Simulation summary

* C₂₆H₂₀B₂Cl₂N₄O₄ in P1̄, triclinic: r2SCAN+rVV10 shear modulus 5.4 GPa, Young's modulus 14.2 GPa, Poisson ratio 0.33, density 1.54 g/cm³, hydrostatic bulk modulus 12.3 GPa, universal anisotropy index 5.7
* In₂GaCrBr₆ in R3̄, rhombohedral: r2SCAN+U+rVV10 hole mass (in the ab plane) 0.44 m_e, hole mass (along c) 0.50 m_e
* Bi4Ge3O12 in I-43d, interstitial O, in the growth that favours it most: r2SCAN with HSE06 band edges (remark: further charges may be stable) formation energy with Fermi level at valence band top (charge +1) 1.75 eV, formation energy with Fermi level at valence band top (charge 0) 2.56 eV, formation energy with Fermi level at valence band top (charge -1) 4.54 eV, formation energy with Fermi level at valence band top (charge -2) 6.28 eV
* Cu₂HfS₂Se in C2/m, monoclinic: HSE12 calculated smallest direct gap 2.186 eV
* Te₀.₃₃₃₃O₀.₆₆₆₇ glass, Ti on the Te site, averaged over sites: HSE (remark: this method failed its lab check; a learned potential made the glass; only 2 of 6 sites gave a value) effective correlation energy U (charge -1) -0.53 eV
* FeBeSi in I4mm: r2SCAN shifted to the HSE06 gap refractive index at long wavelengths 3.90, electronic permittivity 15.2, refractive index at 589 nm 4.61, birefringence at long wavelengths 0.008, birefringence at 589 nm 0.108, onset of direct absorption at 1 per μm 2.10 eV
* K₂CaCu₃F₁₂ in C2/m, monoclinic: r²SCAN magnetisation 0.064 T, spin polarisation at Fermi level 48 %
* HfV₆Ga₆ in Immm, orthorhombic: r²SCAN net moment 0.1 μB per atom
* Sc3Pd12Sn in P4/mmm, neutral Sn vacancy, Sn-rich: r²SCAN defect formation energy 3.2 eV
* Rb in Im-3m: r²SCAN absorption of a small sphere in water (400 to 700 nm) 36 μm²/μm³, absorption of a small sphere in water (700 to 1350 nm) 66 μm²/μm³
* boron nitride (BN) in P6̄m2, hexagonal, hole carriers: HSE06 with spin–orbit coupling Seebeck coefficient at 600 K (doping 1e+18 per cm³) 776 μV/K, Seebeck coefficient at 600 K (doping 1e+19 per cm³) 578 μV/K, Seebeck coefficient at 600 K (doping 1e+20 per cm³) 379 μV/K, Seebeck coefficient at 600 K (doping 1e+21 per cm³) 180 μV/K
* Sr7H12Cl2 in P-6: DD-RSH-CAM calculated widest gap near the Fermi level 5.863 eV, calculated gap between filled and empty levels 5.863 eV
* P-3m1 Zr5Te6(10-11) on F-43m CdS(110): r2SCAN+rVV10 with HSE06 band edges (remark: this method failed a lab check: a barrier's change between two metals on one substrate) electron barrier -0.128 eV, hole barrier 2.24 eV
* Cu₂NiO₂ in C2/c, monoclinic: GW (G0W0 from r2SCAN) quasiparticle weight at valence top 0.66, quasiparticle weight at conduction bottom 0.63
* CsEu₂I₅ in P2₁/c, monoclinic: r2SCAN+rVV10 volume 40 Å³ per atom
* Eu₂BrClF₂ in P4mm, tetragonal: r²SCAN mean on site force constant (Eu) 99 N/m, mean on site force constant (Br) 60 N/m, mean on site force constant (Cl) 46 N/m, mean on site force constant (F) 74 N/m